Simulation summary

Calculations on hexagonal Pr4NS3Cl3 [P6_3mc] with r2SCAN meta-GGA (remark: signs depend on the cell's orientation) yield an ions' part of the Pockels coefficient (r33) of -2.71 pm/V, an ions' part of the Pockels coefficient (r13) of 0.36 pm/V and an ions' part of the Pockels coefficient (r51) of -0.15 pm/V. With r2SCAN meta-GGA, we obtain for BaGe4O9 [P321] (remark: signs depend on the cell's orientation) an ions' part of the Pockels coefficient (r11) of 0.30 pm/V and an ions' part of the Pockels coefficient (r41) of 0.29 pm/V. With r2SCAN meta-GGA, we obtain for KSb4F13 [I-4] (remark: signs depend on the cell's orientation) an ions' part of the Pockels coefficient (r63) of 8.83 pm/V, an ions' part of the Pockels coefficient (r13) of -7.22 pm/V, an ions' part of the Pockels coefficient (r51) of -5.25 pm/V and an ions' part of the Pockels coefficient (r41) of -0.49 pm/V. With r2SCAN meta-GGA, we obtain for orthorhombic barium molybdenum oxide (Ba2MoO5) [Pna2_1] (remark: signs depend on the cell's orientation) an ions' part of the Pockels coefficient (r33) of 8.12 pm/V, an ions' part of the Pockels coefficient (r13) of 3.17 pm/V, an ions' part of the Pockels coefficient (r23) of 2.40 pm/V, an ions' part of the Pockels coefficient (r42) of 0.54 pm/V and an ions' part of the Pockels coefficient (r51) of 0.62 pm/V. With r2SCAN and r2SCAN+rVV10, we obtain for MgGaAlTe3Se [P1] (remark: signs depend on the cell's orientation) an ions' part of the Pockels coefficient (r52) of -0.68 pm/V, an ions' part of the Pockels coefficient (r41) of -0.62 pm/V, an ions' part of the Pockels coefficient (r63) of 0.04 pm/V, an ions' part of the Pockels coefficient (r13) of 0.36 pm/V, an ions' part of the Pockels coefficient (r51) of 0.36 pm/V and an ions' part of the Pockels coefficient (r53) of -0.21 pm/V. With r2SCAN meta-GGA, we obtain for orthorhombic Cu3TaSe2S2 [Cmm2] (remark: signs depend on the cell's orientation) an ions' part of the Pockels coefficient (r51) of 0.07 pm/V, an ions' part of the Pockels coefficient (r13) of 0.17 pm/V, an ions' part of the Pockels coefficient (r23) of -0.10 pm/V, an ions' part of the Pockels coefficient (r33) of -0.02 pm/V and an ions' part of the Pockels coefficient (r42) of -0.15 pm/V. Calculations on LiScP2O7 [P21] with r2SCAN meta-GGA (remark: signs depend on the cell's orientation) yield an ions' part of the Pockels coefficient (r22) of 1.45 pm/V, an ions' part of the Pockels coefficient (r32) of 1.00 pm/V, an ions' part of the Pockels coefficient (r43) of 0.57 pm/V, an ions' part of the Pockels coefficient (r61) of -0.32 pm/V, an ions' part of the Pockels coefficient (r63) of -0.34 pm/V and an ions' part of the Pockels coefficient (r52) of -0.19 pm/V. With r2SCAN meta-GGA, we obtain for orthorhombic strontium zinc fluoride (SrZnF4) [Cmc2_1] (remark: signs depend on the cell's orientation) an ions' part of the Pockels coefficient (r42) of 2.64 pm/V, an ions' part of the Pockels coefficient (r23) of 1.24 pm/V, an ions' part of the Pockels coefficient (r33) of -0.86 pm/V, an ions' part of the Pockels coefficient (r13) of -0.57 pm/V and an ions' part of the Pockels coefficient (r51) of 0.10 pm/V. Calculations on trigonal lanthanum magnesium tin sulfide (La6MgSn2S14) [P3] with r2SCAN meta-GGA (remark: signs depend on the cell's orientation) yield an ions' part of the Pockels coefficient (r33) of 1.62 pm/V, an ions' part of the Pockels coefficient (r13) of -1.37 pm/V, an ions' part of the Pockels coefficient (r51) of -0.15 pm/V, an ions' part of the Pockels coefficient (r41) of 0.12 pm/V, an ions' part of the Pockels coefficient (r22) of -0.03 pm/V and an ions' part of the Pockels coefficient (r11) of 0.01 pm/V. Calculations on cubic calcium aluminum oxide (Ca4Al6O13) [I-43m] with r2SCAN meta-GGA (remark: signs depend on the cell's orientation) yield an ions' part of the Pockels coefficient (r41) of 0.63 pm/V. Calculations on monoclinic SiO2 [Cc] with r2SCAN meta-GGA (remark: signs depend on the cell's orientation) yield an ions' part of the Pockels coefficient (r11) of -0.27 pm/V, an ions' part of the Pockels coefficient (r21) of 0.08 pm/V, an ions' part of the Pockels coefficient (r31) of 0.07 pm/V, an ions' part of the Pockels coefficient (r53) of 0.06 pm/V, an ions' part of the Pockels coefficient (r62) of -0.01 pm/V and an ions' part of the Pockels coefficient (r23) of 0.06 pm/V. With r2SCAN meta-GGA, we obtain for quartz-type GeO2 (remark: signs depend on the cell's orientation) an ions' part of the Pockels coefficient (r11) of -0.22 pm/V and an ions' part of the Pockels coefficient (r41) of 0.08 pm/V. With r2SCAN and r2SCAN+rVV10, we obtain for WMoSeS3 [P3m1] (remark: signs depend on the cell's orientation) an ions' part of the Pockels coefficient (r33) of -0.01 pm/V, an ions' part of the Pockels coefficient (r22) of 0.00 pm/V, an ions' part of the Pockels coefficient (r51) of 0.00 pm/V and an ions' part of the Pockels coefficient (r13) of 0.00 pm/V. With r2SCAN meta-GGA, we obtain for Ag2MgSiS4 [I-4] (remark: signs depend on the cell's orientation) an ions' part of the Pockels coefficient (r41) of -1.16 pm/V, an ions' part of the Pockels coefficient (r63) of -1.09 pm/V, an ions' part of the Pockels coefficient (r51) of -0.14 pm/V and an ions' part of the Pockels coefficient (r13) of -0.17 pm/V. Calculations on tetragonal Cd2TeS [P-4m2] with r2SCAN and r2SCAN+rVV10 (remark: signs depend on the cell's orientation) yield an ions' part of the Pockels coefficient (r51) of -0.85 pm/V and an ions' part of the Pockels coefficient (r13) of -0.62 pm/V. Calculations on rhombohedral KZn4Sb3O12 [R3] with r2SCAN meta-GGA (remark: signs depend on the cell's orientation) yield an ions' part of the Pockels coefficient (r33) of 0.20 pm/V, an ions' part of the Pockels coefficient (r11) of 0.06 pm/V, an ions' part of the Pockels coefficient (r13) of -0.13 pm/V, an ions' part of the Pockels coefficient (r41) of -0.12 pm/V, an ions' part of the Pockels coefficient (r22) of 0.01 pm/V and an ions' part of the Pockels coefficient (r51) of -0.20 pm/V.